First-principles data

| crystal | space group | method | result |
|---|---|---|---|
| Gd3Pd7P4 | C2/m | r2SCAN | stiffness matrix element C46 -6.2 GPa |
| Cs2In2(Te4O10)(TeO3)2 | P-1 | r2SCAN | stiffness matrix element C24 -1.9 GPa; stiffness matrix element C25 -1.4 GPa; stiffness matrix element C26 7.1 GPa; stiffness matrix element C34 2.0 GPa; stiffness matrix element C35 -3.0 GPa; stiffness matrix element C36 3.7 GPa |